When MoNbO6Ra2 (Fm-3m) is calculated with r2SCAN, the paramagnetic Curie–Weiss temperature is -712 K.
We ran r2SCAN on GaRhV (P-62m) (remark: The state that began with all its spins parallel has lost its moments, and lies 46 meV per spin above this order in r2SCAN, which is far less than parallel spins do in the model. So its spins don't follow the model, and none of these values can be relied on) and found that its paramagnetic Curie–Weiss temperature is -671 K.
We ran r²SCAN+U+rVV10 on Br4CoHg (P-42c) and found that its paramagnetic Curie–Weiss temperature is -2.7 K.
We ran r2SCAN on FeO8V3 (Cm) and found that its paramagnetic Curie–Weiss temperature is -511 K.
We ran r²SCAN+U on CrLi4O6Sn (C2) and found that its paramagnetic Curie–Weiss temperature is 12 K.
We ran r²SCAN+U+rVV10 on Na2Cu(CO3)2·3H2O (P21/c) and found that its paramagnetic Curie–Weiss temperature is 2.5 K.
We ran r²SCAN+U on CrO(OH) (Pmn21) and found that its paramagnetic Curie–Weiss temperature is 8.1 K. When CrO(OH) (phase not stated) is measured, the Curie-Weiss temperature is -276 K (powder, 66 to 530 K, static magnetic susceptibility).
When CdF6V (P-1) is calculated with r²SCAN+U, the paramagnetic Curie–Weiss temperature is 1.6 K.
When AgPd(SO4)2 (P-1) is calculated with r2SCAN, the paramagnetic Curie–Weiss temperature is -12 K.
When FeO6SnW (C2/c) is calculated with r²SCAN+U, the paramagnetic Curie–Weiss temperature is -4.6 K.
When Br9Rb3Ti2 (Cmc21) is calculated with r²SCAN+U+rVV10, the paramagnetic Curie–Weiss temperature is 6.5 K.
We ran r²SCAN+U on Ag2Co3F8 (C2/m) and found that its paramagnetic Curie–Weiss temperature is 9.7 K.
We ran r2SCAN on B2GdLi3O6 (P21/c) and found that its paramagnetic Curie–Weiss temperature is -1.1 K.
We ran r²SCAN+U on LiMoO7P2 (P21) and found that its paramagnetic Curie–Weiss temperature is 4.0 K.
We ran r²SCAN+U on CaCo3(CO3)4 (P1) (remark: Some of its fitted couplings may be false, so none of these values can be relied on) and found that its paramagnetic Curie–Weiss temperature is -12 K.
When HfMoO4 (I41/amd) is calculated with r²SCAN+U, the paramagnetic Curie–Weiss temperature is 61 K.